Computed values

r2SCAN predicts that Ca2MnO3 [Immm, orthorhombic] (uniaxially strained by +1.2% along [010]) has an electron effective mass of 1.03 m_0.
HSE06 predicts that K4Ni(N3)6·2H2O [P-1, triclinic] has a theoretical energy band gap of 4.03 eV.
r2SCAN predicts that Y6PSe2S3 [C2/m, monoclinic] has an electron occupation of the 4d subshell per yttrium atom of 2.1, an electron occupation of the 3p subshell per phosphorus atom of 3.9, an occupied P 3p band center relative to the Fermi level of -3.60 eV, an electron occupation of the 4p subshell per selenium atom of 4.7, an occupied Se 4p band center relative to the Fermi level of -4.99 eV and an electron occupation of the 3p subshell per sulfur atom of 4.6.
r2SCAN gives Y2NbMnSi2 [P-4m2] a ΔE_f of -0.64 eV atom⁻¹.
r2SCAN+U gives YFeGe2O7 [C2/m] a ΔE_f of -2.36 eV atom⁻¹.
r2SCAN+rVV10 gives FeO(O2)(SO4) [P-1, triclinic] an elastic stiffness C24 of 1.3 GPa, an elastic stiffness C25 of -3.6 GPa, an elastic stiffness C26 of 0.2 GPa, an elastic stiffness C34 of -1.6 GPa, an elastic stiffness C35 of 3.6 GPa and an elastic stiffness C36 of 0.7 GPa.
r2SCAN predicts that Sc2RuSi2 [C2/m, monoclinic] has a room-temperature resistivity of 110.0 μΩ·cm.
r2SCAN predicts that CaFeIrGe2 [I-4m2, tetragonal] has a rigidity modulus of 54.1 GPa, a Young's modulus of 139 GPa, a Poisson's ratio ν of 0.29, a calculated density of 8.23 g/cm³, a bulk modulus of 108 GPa and a universal elastic anisotropy index of 0.06.
PBEsol gives La2Pd2SnAs [P-6m2] an atomic volume of 23.4 Å^3/atom.
r2SCAN gives Li12Mg3Si4 [I-43d, cubic] a ΔE_f of -0.24 eV atom⁻¹.
r2SCAN+rVV10 predicts that K2SrSnSe4 [I-42m, tetragonal] has an electron eff. mass (ab plane) of 0.40 m_0 and a m_e* along c of 0.35 m_0.
HSE06 gives TaWRh4Ni2 [Cm] (2 + 2 superlattice) a near-Fermi-level density of states (DOS, window half-width ≈ 0.4 eV) of 0.446 states/eV per atom.
SG4 predicts that YPt [Cmcm, orthorhombic] (remark: without LO-TO splitting) has a highest-frequency Γ mode without LO–TO splitting of 176 cm⁻¹.
r2SCAN gives Sr2AuGeSi2 [Fmmm] a reflectance trough wavelength of 620 nm and a dip reflectance of 39 %.
r2SCAN+U+rVV10 gives CsPb2VBr8 [P-1] a zz component of the V electric-field-gradient tensor in its principal axis system of -8.55 ×10²¹ V/m², an asymmetry parameter of the electric field gradient at V of 0.05, a V quadrupolar coupling constant C_Q (absolute value) of 10.7 MHz and a max. NQR freq. (V) of 2.30 MHz.
r2SCAN gives Zr8N9 [Cmcm] a magnetic moment per atom of 0.00 μB/atom.
PBEsol gives CaSnO3 (calcium tin oxide) [R-3, rhombohedral] ([0001]–[1-100] shear strain: +0.75%) a total energy per atom referenced to zero strain of 0.141 meV per atom and a shearing stress of 0.423 GPa.
r2SCAN+rVV10 predicts that HgGa2Se2S2 [C2, monoclinic] has a conduction-band density-of-states effective mass of 0.18 m_0, a N_C (300 K) of 2e+18 cm^-3, an energy separation between the two lowest conduction bands of 1.61 eV, an effective hole mass of 0.63 m_0, a density-of-states mass m_d* for holes of 0.66 m_0 and an effective valence band density of states (300 K) of 1.3e+19 cm^-3.
HSE06 predicts that ordered GeSe0.2S0.8 [C2/m, monoclinic] has a theoretical energy band gap of 0.14 eV.
r2SCAN+rVV10 predicts that Cd2AuGaTe4 [I-42m, tetragonal] has a Bader volume averaged over Au sites of 29.9 Å³, a Bader volume averaged over Cd sites of 24.2 Å³, a Bader volume averaged over Ga sites of 18.3 Å³ and a Bader volume averaged over Te sites of 39.7 Å³.
r2SCAN predicts that Ti5Sb3N [P63/mcm] has an electronic DOS at the Fermi energy of 0.69 per eV per atom.
PBEsol+DMFT gives TaTi [Pmmm] (1 + 1 superlattice) a largest long-lived d-shell local moment in the paramagnetic state of 0.309 μ_B, a largest equal-time local magnetic moment of any d shell of 1.648 μ_B and a QP mass enhancement of 1.171.
r2SCAN gives AlP (aluminium phosphide) [P42/mnm, tetragonal] (remark: doubtful) a Grüneisen parameter at 300 K of 0.419.
r2SCAN+rVV10 predicts that amorphous Hf62Al27La11 oxide (remark: a learned potential made the glass) has a site-averaged Al Born charge of 2.97 e, a site-averaged Hf Born charge of 4.79 e, a site-averaged La Born charge of 4.23 e and a site-averaged O Born charge of -2.34 e.